Compound	Symmetry	Method	Result
CsYZnS3	Cmcm	r²SCAN+rVV10	cell volume V 641.0 Å³; number of formula units Z 4
Nb2WMo9	Immm	HSE06	conventional cell volume (24 atoms) 379.0 Å³
orthorhombic LaScO3	Pnma	r²SCAN+rVV10	unit cell volume 264.2 Å³; number of atoms in the cell 20
MgZn3Te4	R3m	AM05	unit cell volume (hexagonal axes) 732.7 Å³; number of formula units Z 3
In2AlN2As	P3m1	PBE+D4	cell volume 103.4 Å³; number of atoms in the cell 6; volume per atom 17.24 Å³
CdAl2SnO6	P-3m1	LDA	unit cell volume 110.6 Å³; number of atoms in the cell 10; volume per atom 11.06 Å³
ScCo2	Fd-3m	r²SCAN+D4	volume of the conventional unit cell (24 atoms) 325.0 Å³
AgInTcCl6	R3	LDA	volume of the unit cell (hexagonal axes, 27 atoms) 585.9 Å³